* CdTbRbTe3 [Cmcm, No. 63]: r2SCAN+rVV10 mean atomic volume 35 A^3/atom
* PdAg2P2O7 [C2/c, No. 15], hole carriers: HSE06 with spin–orbit coupling absolute Seebeck coefficient S(T = 300 K) at doping level N = 1e+18 cm⁻³ 625 μV/K, absolute Seebeck coefficient S(T = 300 K) at doping level N = 1e+19 cm⁻³ 428 μV/K, absolute Seebeck coefficient S(T = 300 K) at doping level N = 1e+20 cm⁻³ 240 μV/K, absolute Seebeck coefficient S(T = 300 K) at doping level N = 1e+21 cm⁻³ 93 μV/K
* PtPdFe4 [F-43m, No. 216]: r²SCAN rigidity modulus 89.7 GPa, E-modulus 232 GPa, Poisson's coefficient ν 0.30, mass per unit volume 11.2 g cm⁻³, bulk modulus 190 GPa, universal anisotropy index (5G_V/GR + KV/KR − 6) 0.55
* MgP4 [P21/c], P vacancy, site 4e at 0.4 0.61 0.1: r2SCAN with HSE06 band edges ZPL for capture of a valence-band hole (initial charge state 0) 0.63 eV, classical NMP hole-capture barrier (initial charge state 0) 0.01 eV
* Sc3YLa4Se8 [R-3m, No. 166]: r²SCAN Se 4p PDOS per atom integrated over occupied states 4.6, selenium 4p band centre (filled states only, Fermi level at zero) -4.79 eV
* chalcopyrite MgGeP2 (001) with an orthorhombic PdP2O6 (010) overlayer: r2SCAN+rVV10 shortest nearest-neighbor distance across the interface 1.78 Å
* moganite-type aluminium phosphate: r²SCAN 1D u_rms(Al) at 298 K 0.088 Å, 1D u_rms(P) at 298 K 0.087 Å, 1D u_rms(O) at 298 K 0.116 Å
* Ti3N [P6_322, No. 182]: r²SCAN bulk modulus K 169 GPa